Simulation summary

r2SCAN run on LaAuIn2Si [Imm2] finished: wavenumber of the lowest-lying optical phonon at the Brillouin zone centre (negative if imaginary) = -57.48 1/cm
r2SCAN+rVV10 run on Ba6PdS5 [C2/m] finished: average phonon frequency of the Ba atoms = 86 1/cm, average phonon frequency of the Pd atoms = 69 1/cm, average phonon frequency of the S atoms = 175 1/cm